Calculated properties

Crystal & Symmetry & System & Theory & Remark & Result & expt. \\
\hline
MgAs$_{4}$ & P4$_{1}$2$_{1}$2 & - & r2SCAN & - & hull distance 0.0 meV atom⁻¹; E$_{coh}$ 2.94 eV per atom; mass density 4.58 g/cm³ & density 4.62 g/cm³ \\
lithium aluminum selenide (LiAlSe2) & Pna2_1 & - & r2SCAN & signs depend on the cell's orientation & piezoelectric stress constant (e$_{15}$) -0.11 C/m²; piezoelectric stress constant (e$_{24}$) -0.07 C/m²; piezoelectric stress constant (e$_{31}$) -0.11 C/m²; piezoelectric stress constant (e$_{32}$) -0.14 C/m²; piezoelectric stress constant (e$_{33}$) 0.23 C/m² & - \\
La$_{2}$Nb$_{2}$N$_{5}$ & C2/m & - & r2SCAN & - & average Bader charge of La 1.90 e; average Bader charge of Nb 2.18 e; average Bader charge of N -1.63 e & - \\
SrTl$_{2}$Po$_{2}$ & R$\bar{3}$m & - & r²SCAN+rVV10 & - & m* of holes parallel to the (001) plane 0.28 m_e; c-axis hole effective mass 0.59 m_e & - \\
InAs(100) contacted by LaSi$_{2}$ & - & - & r2SCAN & - & interface energy per unit area -0.597 J/m² & - \\
CuInGa4Te8 & P-42m & - & r2SCAN & doubtful & hole effective mass (harmonic mean over directions) 0.264 m_e & - \\
YbZnSbF & P4/nmm & on the lattice of EuZnSbF & r2SCAN & - & energy at which optical absorption first reaches 10 per micrometre 2.182 eV; R(589 nm) 37.91 %; n at 589 nm 4.177; optical constant k at λ = 589 nm 0.330; n at 193 nm 0.654; optical constant k at λ = 193 nm 1.760 & - \\
Sr21In8Pb7 & Fm-3m & (100) surface, ending in Pb over 4 In & r2SCAN & - & azimuthally averaged tensile surface stress -0.2 N/m & - \\
Sr$_{3}$Zr$_{2}$RuO$_{9}$ & P4/mmm & Y on the Sr site (site 1 of 2), 1 out of 6 & r2SCAN & - & DOS near E$_{F}$ (about ±0.4 eV) 0.121 states/eV per atom; spin polarization P close to the Fermi level -82.56 %; max. atomic spin moment m$_{s}$ 1.016 μB & - \\
ScMg$_{2}$Pd$_{3}$ & Cmmm & - & r2SCAN & - & reflectance trough wavelength 460 nm; R at the reflectance dip 42 % & - \\
KEuMo2O8 & P-1 & at 600 K & r2SCAN & - & lattice contribution to the thermal conductivity along a within one grain of size 100 nm 1.1 W m⁻¹ K⁻¹; b-axis κ$_{ph}$ within one 100 nm crystallite 1.1 W m⁻¹ K⁻¹; lattice thermal conductivity along the c axis within a single 100 nm grain 0.83 W m⁻¹ K⁻¹ & - \\
CaCu$_{2}$In & Fm$\bar{3}$m & - & r2SCAN & - & width of the photon-energy range with indefinite permittivity 0.00 eV; chroma C* 14; lightness index L* 89.1; a* (+ red, − green) -3; CIELAB b* 14; minimum plasma energy over polarizations 6.46 eV & - \\